Simulation summary

| crystal | symmetry | theory | result |
|---|---|---|---|
| Mn13Fe3O32 | C2/m | r2SCAN+U | conventional cell volume (Z = 2) 1044 Å³ |
| LiH3Si2O6 | Fdd2 | MACE-MPA-0 (machine-learned potential) | unit-cell volume 2027 Å³; number of atoms in the cell 192 |
| TiSiO₄ | P6̄m2 | GGA-PBE | unit cell volume (12 atoms) 250.8 Å³; volume per atom 20.90 Å³ |
| Nb₂CS MAX phase | P6₃/mmc | GGA-PBEsol | volume of the conventional unit cell (Z = 2) 106.6 Å³ |
| Zr₂TaRu₆Al₃ | Cmmm | GGA-PBEsol | volume of the unit cell 356.3 Å³; number of atoms in the cell 24 |
| InGaAsSb | P3m1 | SevenNet-l3i5 (machine-learned potential) | cell volume V (4 atoms) 120.6 Å³; volume per atom 30.15 Å³ |
| Ga₄Al₂N₃As₃ | P3m1 | GGA-PBEsol | unit-cell volume 196.7 Å³; number of atoms in the cell 12 |
| CaPtSiH | P4/nmm | r²SCAN | unit-cell volume (Z = 2) 129.0 Å³ |
| In₃Ga₂P₅ | R3m | GFN1-xTB (tight binding) | cell volume (hexagonal axes) 736.9 Å³; number of formula units Z 3 |
| NaRuO₃ | R3̄m | GGA-PBEsol | cell volume V (hexagonal axes, Z = 6) 380.0 Å³ |
| TiMnCoGa | F-43m | DFT-LDA | cell volume V (16 atoms) 188.5 Å³; volume per atom 11.78 Å³ |
| LaZnIn | P63/mmc | r²SCAN | volume of the conventional unit cell 156.3 Å³; number of atoms in the cell 6; volume per atom 26.05 Å³ |